crystal, symmetry, functional, result
Cd5ZnO6, C2/m, r²SCAN, volume of the unit cell (Z = 2) 299.5 Å³; volume per atom 12.48 Å³
orthorhombic Sc2WN4, "Fddd, No. 70", MS-B86bl, volume of the unit cell 742.5 Å³; number of atoms in the cell 56
orthorhombic MgZnSe2, "Pna21, No. 33", revPBE0, volume of the unit cell 403.4 Å³; number of formula units Z 4; volume per atom 25.21 Å³
orthorhombic La5Ge2C2, "Pnma, No. 62", r2SCAN+rVV10, volume of the unit cell 916.2 Å³; number of atoms in the cell 36
trigonal MgCdCa8Se10, "P3m1, No. 156", r²SCAN, volume of the unit cell 617.3 Å³; number of formula units Z 1
triclinic ordered PdI0.5Cl1.5, "P1, No. 1", r2SCAN+rVV10, volume of the unit cell 147.6 Å³; number of atoms in the cell 6; volume per atom 24.60 Å³
marcasite-type copper diselenide, -, PET-MAD-S 1.6 (machine-learned potential), volume of the unit cell 117.4 Å³; number of atoms in the cell 6
tetragonal MoOS, "P4/nmm, No. 129", PBE+D3(BJ), volume of the unit cell (6 atoms) 80.80 Å³
monoclinic CaAu3BiF2, "P21/c, No. 14", r²SCAN, volume of the unit cell (56 atoms) 1063 Å³
Zr3TaTe8, R-3m, r2SCAN+D3(BJ), "volume of the unit cell (hexagonal axes, Z = 3) 1103 Å³"
monoclinic Mn2VTe5, "Cc, No. 9", r2SCAN+rVV10, volume of the unit cell 4157 Å³; number of formula units Z 20
La4Ru4SnGeSi2, I4mm, r2SCAN+SOC, volume of the unit cell 543.6 Å³; number of formula units Z 2
monoclinic W4Ge3, "C2/m, No. 12", r²SCAN, volume of the unit cell (Z = 20) 2148 Å³
tetragonal Tl2HfBr5Cl, "I4mm, No. 107", r2SCAN+rVV10, volume of the unit cell (Z = 2) 551.2 Å³
MgSiAsP, I212121, r2SCAN+rVV10, volume of the unit cell 349.8 Å³; number of atoms in the cell 16
tetragonal ordered Zr0.5Ti0.5N, "P4/mmm, No. 123", GGA-PBEsol, volume of the unit cell (4 atoms) 42.66 Å³; volume per atom 10.67 Å³
tetragonal PtAuAgIn, "P42/mmc, No. 131", optB88-vdW, volume of the unit cell 146.1 Å³; number of formula units Z 2; volume per atom 18.26 Å³
rhombohedral Sc4PdCu2Ga, "R-3m, No. 166", r²SCAN, "volume of the unit cell (hexagonal axes, 24 atoms) 425.4 Å³"
Sr2BeAl, R3m, r2SCAN+rVV10, volume of the unit cell (hexagonal axes) 400.8 Å³; number of atoms in the cell 12; volume per atom 33.40 Å³
hexagonal AgZnAs, "P63mc, No. 186", PET-OMat-S (machine-learned potential), volume of the unit cell (Z = 2) 126.9 Å³; volume per atom 21.15 Å³
tetragonal Rb3NiO2, "P42/mnm, No. 136", r²SCAN, volume of the unit cell 287.9 Å³; number of formula units Z 2
Er(IO3)3·2H2O, P-1, r2SCAN+rVV10, volume of the unit cell (38 atoms) 462.1 Å³; volume per atom 12.16 Å³
tetragonal Cs4RbF5, "I4/m, No. 87", r²SCAN, volume of the unit cell 524.4 Å³; number of formula units Z 2
orthorhombic Zr2TiW3, "Cmcm, No. 63", GGA-PBE, volume of the unit cell 447.6 Å³; number of atoms in the cell 24; volume per atom 18.65 Å³